First-principles data

DFT-PBEsol gives hexagonal AsO4Tl3 (P63) a cell volume V (Z = 2) of 336.4 Å³. DFT-r2SCAN gives Na4BrF3 (Pm-3m) a cell volume V of 133.5 Å³ and a number of atoms in the cell of 8. DFT-r2SCAN gives Mn2NiPdAs2 (P4/nmm) a cell volume V (Z = 2) of 183.4 Å³. PET-MAD-S 1.6 (machine-learned potential) predicts that chalcopyrite CdGeP2 (I-42d) has a cell volume V (Z = 4) of 360.0 Å³ and a volume per atom of 22.50 Å³.